SrCaZnN<sub>2</sub> (I4mm); hybrid DFT (HSE06); cell volume V (Z = 2) 176.5 Å³
SrZnAsP (P2<sub>1</sub>/m); r2SCAN+rVV10; cell volume V (Z = 2) 173.4 Å³
MgZnSe<sub>2</sub> (P3m1); SevenNet-l3i5+D3(BJ) (machine-learned potential); cell volume V (4 atoms) 97.55 Å³
Ag<sub>3</sub>Cu<sub>2</sub>Al<sub>2</sub> (R3m); DFT (PBEsol); cell volume V (hexagonal axes) 312.4 Å³; number of formula units Z 3
Ag2ZnSiS4 (I-4); AM05; cell volume V 325.3 Å³; number of formula units Z 2
anti-CdI2-type Ta<sub>2</sub>C; DFT (r2SCAN); cell volume V (Z = 1) 41.37 Å³; volume per atom 13.79 Å³
NbMoN<sub>2</sub> (R-3m); optB88-vdW; cell volume V (hexagonal axes, 12 atoms) 127.7 Å³
1T-PdTe<sub>2</sub>; vdW-DF-cx; cell volume V 72.42 Å³; number of formula units Z 1
Cs<sub>2</sub>SnBr<sub>2</sub>Cl<sub>4</sub> (I4/mmm); optB88-vdW; cell volume V 585.9 Å³; number of formula units Z 2; volume per atom 32.55 Å³
Ba<sub>3</sub>InS<sub>4</sub>Cl (I4/mcm); revPBE; cell volume V 1077 Å³; number of formula units Z 4
Zr<sub>2</sub>SeS (Imma); PET-OMat-S (machine-learned potential); cell volume V 312.6 Å³; number of atoms in the cell 16; volume per atom 19.54 Å³
NaSiB<sub>3</sub> (R-3m); r2SCAN+rVV10; cell volume V (hexagonal axes, 30 atoms) 351.3 Å³
Cd (Im-3m); vdW-DF-cx; cell volume V (2 atoms) 43.37 Å³; volume per atom 21.68 Å³
Sc<sub>2</sub>AlN<sub>3</sub> (I4/mmm); PET-MAD-S 1.6+D3(BJ) (machine-learned potential); cell volume V 123.2 Å³; number of atoms in the cell 12
W3Mo5N8 (P-6m2); MACE-MPA-0 (machine-learned potential); cell volume V 158.8 Å³; number of formula units Z 1
CsInO2 (I-42d); DFT (r2SCAN); cell volume V (Z = 4) 336.5 Å³